Simulation summary

ScAl₃N₄ (Cm, no. 8), N monovacancy, 2a position (0.3, 0, 0.29), optimal growth conditions for forming this defect / r2SCAN with HSE06 band edges (remark: further charges may be stable) / ΔHf (EF = E_VBM + Eg/2): 1.46 eV
La₂Rh₄InGe₃ (P-4m2, no. 115) / r2SCAN meta-GGA / In quadrupolar coupling magnitude: 128 MHz / highest nuclear quadrupole resonance frequency of indium: 21.3 MHz
TaAsO₄ (P-1, no. 2) / r2SCAN meta-GGA / computed SOC-corrected minimum direct gap: 3.15 eV
LaOF(100) (P4/nmm) on a SiGe(110) (F-43m) substrate / r2SCAN+rVV10 / work of separation per unit area: 1.76 J m⁻² / smallest cross-interface atomic separation: 1.72 Å / dipole potential step across the interface: -3.53 eV
C11H11FN2O (P21) / r2SCAN+rVV10 / VB1–VB2 splitting: 0.00 eV
SrAg₂GeSeS₃ (P1, no. 1) / r2SCAN + spin-orbit coupling (remark: The undoped crystal's own electrons and holes change the coefficient by 10 μV/K or more up to 10¹⁸ per cm³ at 900 K, and the second set's often at heavier doping and lower temperature too. Those values hang on the gap, and on giving electrons and holes the same relaxation time. r2SCAN usually makes a gap too narrow. HSE06 gives these bands a gap of 1.25 eV) / intrinsic thermopower at 600 K: -148 μV/K / intrinsic thermopower at 900 K: -86 μV/K
K₄RhSbCl₁₂ (P4/mmm, no. 123) / r2SCAN+rVV10 / mn* parallel to the (001) plane: 0.84 m_e / electron mass parallel to the c-axis: 1.6 m_e
chromium(III) oxide, (010) slab, thickness ~8 Å, Al replacing the outermost Cr atoms / PBEsol+DMFT / maximum PM-phase persistent d-shell moment: 2.910 μ_B / highest instantaneous on-site magnetic moment of the d electrons: 3.049 μ_B